DFT results

BEEF-vdW gives AlB2-type MgB2 (P6/mmm) a cell volume V of 28.95 Å³ and a number of atoms in the cell of 3.
PBEsol predicts that the nickel zinc gallium antimonide Ni<sub>3</sub>Zn<sub>3</sub>GaSb (Amm2) has a conventional cell volume (Z = 2) of 215.9 Å³.
PBE predicts that the lanthanum iron titanium oxide La<sub>2</sub>FeTiO<sub>6</sub> (P4/mmm) has a unit cell volume (10 atoms) of 122.4 Å³.
r2SCAN predicts that CdHg<sub>3</sub>Se<sub>2</sub>S<sub>2</sub> (Cmm2) has a cell volume (16 atoms) of 443.3 Å³ and a volume per atom of 27.71 Å³.
r2SCAN+rVV10 predicts that HfZrSi<sub>2</sub>S<sub>2</sub> (P4mm) has a unit-cell volume of 100.5 Å³, a number of formula units Z of 1 and a volume per atom of 16.74 Å³.
PBEsol gives the beryllium zinc sulfide BeZn<sub>3</sub>S<sub>4</sub> (Fmm2) (remark: doubtful: it relaxed to a cell whose proportions differ from the given one's by over 8%) a unit cell volume of 570.5 Å³ and a number of atoms in the cell of 32.
LDA predicts that W<sub>4</sub>SSe<sub>7</sub> (Cm) has a volume of the unit cell of 463.5 Å³ and a number of atoms in the cell of 24.
revPBE gives thortveitite-type In2Ge2O7 (C2/m) a cell volume of 307.8 Å³, a number of atoms in the cell of 22 and a volume per atom of 13.99 Å³.